Simulation summary

According to DFT-r2SCAN, WNa5O4N in No. 36 has a calculated energy gap of the non-polar reference of 3.70 eV.
At the DFT-r2SCAN level, Si2CN4 in No. 41 shows a calculated energy gap of the non-polar reference of 3.93 eV.
At the DFT-r2SCAN level, V2WO8 in Cm shows a calculated energy gap of the non-polar reference of 0.84 eV.
According to DFT-r2SCAN, Pb3ZrTi2O9 in Cm has a calculated energy gap of the non-polar reference of 2.48 eV.
At the r²SCAN+U level, manganese sulfate in No. 31 shows a calculated energy gap of the non-polar reference of 2.94 eV.
According to r²SCAN+rVV10, In4Ba5Te4S7 in No. 44 has a calculated energy gap of the non-polar reference of 0.73 eV.